Simulation summary

DFT-r2SCAN predicts that PtIr2La6N (space group P21/c) has an electric field gradient V_zz at N of -1.35 ×10²¹ V/m², an asymmetry parameter η of the N EFG tensor of 0.75, a magnitude of the N quadrupole coupling constant of 0.665 MHz and a highest N NQR frequency of 0.624 MHz.
DFT-r2SCAN gives Mo2CoNi6 (space group C2/m) an electric field gradient V_zz at Mo of 1.10 ×10²¹ V/m², an asymmetry parameter η of the Mo EFG tensor of 0.56, a magnitude of the Mo quadrupole coupling constant of 0.584 MHz, a highest Mo NQR frequency of 0.166 MHz, an electric field gradient V_zz at Co of -2.76 ×10²¹ V/m² and an asymmetry parameter η of the Co EFG tensor of 0.06.
DFT-r2SCAN gives BiAlNi2Zr2 (space group I-42d) an electric field gradient V_zz at Bi of 7.99 ×10²¹ V/m², an asymmetry parameter η of the Bi EFG tensor of 0.00, a magnitude of the Bi quadrupole coupling constant of 81.5 MHz and a highest Bi NQR frequency of 13.6 MHz.
DFT-r2SCAN predicts that D1a Ni4W has an electric field gradient V_zz at W of -2.02 ×10²¹ V/m², an asymmetry parameter η of the W EFG tensor of 0.00, an electric field gradient V_zz at Ni of -1.65 ×10²¹ V/m², an asymmetry parameter η of the Ni EFG tensor of 0.65, a magnitude of the Ni quadrupole coupling constant of 6.46 MHz and a highest Ni NQR frequency of 3.45 MHz.
r2SCAN+rVV10 predicts that AgBa7Sb2O2 (space group I4/mmm) has an electric field gradient V_zz at O of 3.00 ×10²¹ V/m², an asymmetry parameter η of the O EFG tensor of 0.18, a magnitude of the O quadrupole coupling constant of 1.86 MHz and a highest O NQR frequency of 0.553 MHz.
DFT-r2SCAN gives AlIr2Hf2 (space group Immm) an electric field gradient V_zz at Al of 5.40 ×10²¹ V/m² and an asymmetry parameter η of the Al EFG tensor of 0.67.
DFT-r2SCAN predicts that Mg2Pd2AgZn5 (space group P4/mbm) has an electric field gradient V_zz at Mg of -2.44 ×10²¹ V/m², an asymmetry parameter η of the Mg EFG tensor of 0.32, a magnitude of the Mg quadrupole coupling constant of 11.7 MHz, a highest Mg NQR frequency of 3.45 MHz, an electric field gradient V_zz at Pd of 4.46 ×10²¹ V/m² and an asymmetry parameter η of the Pd EFG tensor of 0.08.
r2SCAN+rVV10 gives CsRbSnTe3 (space group P-1) an electric field gradient V_zz at Cs of -5.45 ×10²¹ V/m², an asymmetry parameter η of the Cs EFG tensor of 0.87, a magnitude of the Cs quadrupole coupling constant of 0.452 MHz, a highest Cs NQR frequency of 0.089 MHz, an electric field gradient V_zz at Rb of 1.44 ×10²¹ V/m² and an asymmetry parameter η of the Rb EFG tensor of 0.63.
r2SCAN+U predicts that KMg4Mn6O15 (space group Im-3m) has an electric field gradient V_zz at K of 0.00 ×10²¹ V/m², an electric field gradient V_zz at Mg of 0.96 ×10²¹ V/m², an asymmetry parameter η of the Mg EFG tensor of 0.00, a magnitude of the Mg quadrupole coupling constant of 4.61 MHz, a highest Mg NQR frequency of 1.38 MHz and an electric field gradient V_zz at Mn of 1.84 ×10²¹ V/m².
DFT-r2SCAN predicts that YPd3Ga4 (space group P4/mmm) has an electric field gradient V_zz at Y of 7.42 ×10²¹ V/m², an asymmetry parameter η of the Y EFG tensor of 0.00, an electric field gradient V_zz at Ga of -1.45 ×10²¹ V/m², an asymmetry parameter η of the Ga EFG tensor of 0.16, a magnitude of the Ga quadrupole coupling constant of 6.01 MHz and a highest Ga NQR frequency of 3.02 MHz.
DFT-r2SCAN gives GaCoGe2 (space group Cmcm) an electric field gradient V_zz at Co of 0.90 ×10²¹ V/m², an asymmetry parameter η of the Co EFG tensor of 0.72, a magnitude of the Co quadrupole coupling constant of 9.14 MHz, a highest Co NQR frequency of 1.85 MHz, an electric field gradient V_zz at Ga of 11.8 ×10²¹ V/m² and an asymmetry parameter η of the Ga EFG tensor of 0.74.
r2SCAN+rVV10 gives Rb2AgNbSe4 (space group Fddd) an electric field gradient V_zz at Nb of -1.58 ×10²¹ V/m², an asymmetry parameter η of the Nb EFG tensor of 0.28, a magnitude of the Nb quadrupole coupling constant of 12.2 MHz, a highest Nb NQR frequency of 2.02 MHz, an electric field gradient V_zz at Se of 9.96 ×10²¹ V/m² and an asymmetry parameter η of the Se EFG tensor of 0.47.
DFT-r2SCAN gives V4GeC2 (space group R-3m) an electric field gradient V_zz at Ge of -20.3 ×10²¹ V/m², an asymmetry parameter η of the Ge EFG tensor of 0.00, a magnitude of the Ge quadrupole coupling constant of 96.4 MHz, a highest Ge NQR frequency of 16.1 MHz, an electric field gradient V_zz at C of 0.07 ×10²¹ V/m² and an asymmetry parameter η of the C EFG tensor of 0.00.
DFT-r2SCAN predicts that Ni2FeTe2 (space group P21/m) has an electric field gradient V_zz at Fe of 3.54 ×10²¹ V/m² and an asymmetry parameter η of the Fe EFG tensor of 0.38.
DFT-r2SCAN gives Al8ScLa7O24 (space group Pm-3m) an electric field gradient V_zz at Sc of 0.00 ×10²¹ V/m², an electric field gradient V_zz at Al of -0.052 ×10²¹ V/m², an asymmetry parameter η of the Al EFG tensor of 0.00, a magnitude of the Al quadrupole coupling constant of 0.183 MHz and a highest Al NQR frequency of 0.055 MHz.
r2SCAN+rVV10 predicts that sodium hexabromoplatinate(IV) (space group P21/c) has an electric field gradient V_zz at Na of 0.31 ×10²¹ V/m², an asymmetry parameter η of the Na EFG tensor of 0.86, a magnitude of the Na quadrupole coupling constant of 0.789 MHz and a highest Na NQR frequency of 0.441 MHz.